At the r2SCAN+D3(BJ) level, Y<sub>2</sub>S<sub>2</sub>Se (Immm) shows a conventional cell volume of 272.0 Å³, a number of formula units Z of 2 and a volume per atom of 27.20 Å³.
At the GFN1-xTB (tight binding) level, W<sub>2</sub>Se<sub>3</sub>S (Cm) shows a conventional cell volume of 438.1 Å³ and a number of formula units Z of 4.